Computed values

r2SCAN meta-GGA predicts that ScTbO3 in R-3, #148 has a unit cell volume (hexagonal axes, 30 atoms) of 394.2 Å³. PET-OMat-S (machine-learned potential) predicts that PtPdNi6 in Pmm2 has a cell volume V of 96.59 Å³ and a number of atoms in the cell of 8. DFT (PBEsol) predicts that IrRu3Sn6LaTe6 in R-3, #148 has a unit-cell volume (hexagonal axes, 102 atoms) of 2445 Å³. HSE06 hybrid DFT predicts that SrYMg4Ir2 in Amm2 has a cell volume (16 atoms) of 361.7 Å³.